formula, symmetry, system, method, remark, lowest optical phonon at the zone centre (negative if imaginary) [cm⁻¹]
NbCrSr2O6, "C2/m, #12", under 4 GPa pressure, PBEsol, not the ground state, 45.95